DFT results

Task: estimate the r²SCAN result for orthorhombic Ti₂PtPdSi₂ [Pmn2₁, orthorhombic].
Answer: formation energy -0.98 eV/atom

Task: estimate the r²SCAN result for rhombohedral Sr₃TcN₃ [R3̄, rhombohedral].
Answer: formation energy -0.85 eV/atom

Q: What does r2SCAN+D4 give for CsInSe2 [C2/c]?
A: The formation energy is -1.10 eV/atom.

Q: What does GGA-PBEsol give for orthorhombic Ca₄CuNi [Pmn2₁, orthorhombic]?
A: The formation energy is -0.10 eV/atom.

Task: estimate the r²SCAN result for Heusler Rh₂MnSn.
Answer: formation energy -0.60 eV/atom

Task: estimate the vdW-DF2 result for monoclinic TiIr₂ [C2/m, monoclinic] (remark: doubtful: it includes the strain energy of another functional's geometry).
Answer: formation energy -0.67 eV/atom

Task: estimate the GGA-PBEsol result for GdIn3 [Pm-3m].
Answer: formation energy -0.50 eV/atom

Task: estimate the r²SCAN result for orthorhombic EuCu₂ [Imma, orthorhombic].
Answer: formation energy -0.11 eV/atom

Task: estimate the r2SCAN+U result for tetragonal CeTaO₄ (cerium tantalate) [I4₁/a, tetragonal].
Answer: formation energy -3.59 eV/atom

Task: estimate the r²SCAN result for tetragonal YNiRhGe₂ [P4/nmm, tetragonal].
Answer: formation energy -0.86 eV/atom

Q: What does r2SCAN+rVV10 give for orthorhombic Ba₄AsCl₅ [Immm, orthorhombic]?
A: The formation energy is -2.58 eV/atom.

Task: estimate the r2SCAN+rVV10 result for rhombohedral BiSc(BO₃)₂ [R3̄, rhombohedral].
Answer: formation energy -2.68 eV/atom

Q: What does r2SCAN+rVV10 give for tetragonal Ni₅SnSe₂ [I4/mmm, tetragonal]?
A: The formation energy is -0.28 eV/atom.

Q: What does GGA-PBEsol give for Al4BAs3Sb2 [Cm]?
A: The formation energy is -0.15 eV/atom.

Task: estimate the r2SCAN+rVV10 result for monoclinic Na₃ThTi₂Te₆ [C2/m, monoclinic].
Answer: formation energy -1.11 eV/atom

Q: What does HSE give for tetragonal TiIr₂In [I4/mmm, tetragonal]?
A: The formation energy is -0.76 eV/atom.